{"formula": "Ag2HgSnTe2S2", "sg": "C2", "xc": "r2SCAN+rVV10", "total magnetic moment [μB per formula unit]": 0.00}
{"formula": "Ac2CuO4", "sg": "I4/mmm", "xc": "r2SCAN", "net moment [μB/formula unit]": 0.00}
{"formula": "La2CuIrO6", "sg": "P21/c", "xc": "r2SCAN", "total magnetic moment [μB/formula unit]": 2.0}
{"formula": "Ruddlesden-Popper Sr4Fe3O10", "xc": "r2SCAN", "remark": "the magnetic order is undecided", "magnetic moment [μB per formula unit]": 11.73}
{"formula": "TmCuPb", "sg": "P63mc", "xc": "r2SCAN", "remark": "4f moments left out", "total magnetic moment [μB/formula unit]": 0.00}
{"formula": "V5Si3", "sg": "I4/mcm", "xc": "revTPSS", "magnetic moment [μB per formula unit]": 0.00}
{"formula": "Bi2InTe3", "sg": "C2/m", "xc": "r2SCAN+rVV10", "total magnetic moment [μB per formula unit]": 0.00}
{"formula": "Ti4NbN5", "sg": "P63/mmc", "xc": "r2SCAN", "magnetic moment [μB per formula unit]": 0.00}
{"formula": "MnAu2Ag6", "sg": "P-1", "xc": "v2-sregTM", "remark": "another spin order may be lower", "magnetic moment per formula unit [μB]": 4.27}
{"formula": "Ta4NbFe", "sg": "C2/m", "xc": "PBEsol", "total spin moment [μB per formula unit]": 0.14}
{"formula": "ThNTe", "sg": "I4/mmm", "xc": "r2SCAN+rVV10", "magnetic moment [μB per formula unit]": 0.00}
{"formula": "CdBe5Se6", "sg": "P31m", "xc": "HSE06", "total magnetic moment [μB per formula unit]": 0.00}
{"formula": "ThBi", "sg": "Cmcm", "xc": "r2SCAN", "net magnetic moment [μB per formula unit]": 0.85}
{"formula": "SrMgSe2", "sg": "R-3m", "xc": "r2SCANh", "magnetic moment [μB/formula unit]": 0.00}
{"formula": "ThS2 (thorium disulfide)", "sg": "Fm-3m", "xc": "r2SCAN+rVV10", "net moment [μB/formula unit]": 0.00}
{"formula": "In24GaAl7P32", "sg": "P-43m", "xc": "r2SCANh", "total spin moment [μB per formula unit]": 0.00}